When Sn substituting for In in SrPtAuIn (R3m) (1 in 8) is calculated with r²SCAN+SOC (remark: doubtful: the average over energy may be far from the value at the Fermi level itself, and can even change the other way), the density of states N(E) averaged over approximately EF ± 0.4 eV is 0.395 states/eV per atom.
When Cu_Zn (site 1 of 2) in Zn3La4Si5 (P-6m2, No. 187) (1 in 9) is calculated with DFT (PBEsol), the density of states N(E) averaged over approximately EF ± 0.4 eV is 0.488 states/eV per atom.
We ran DFT (r2SCAN) on Bi substituting for Te (next to 3 Hf) in a sheet of Hf2TiSe2Te4 (1 in 12) and found that its density of states N(E) averaged over approximately EF ± 0.4 eV is 0.286 states/eV per atom.
When LaYIr2Zn (Pmmn) is calculated with DFT (PBEsol), the density of states N(E) averaged over approximately EF ± 0.4 eV is 0.582 states/eV per atom.